DFT results

At the N12 level, La2Pt3HfGe4 [C222] shows a density of states within about 0.4 eV of the Fermi level of 0.421 states/eV per atom.
At the DFT (PBEsol) level, Ge substituting for Al in LaAg6Al2 [P4/mmm] (1 in 8) shows a density of states within about 0.4 eV of the Fermi level of 0.428 states/eV per atom.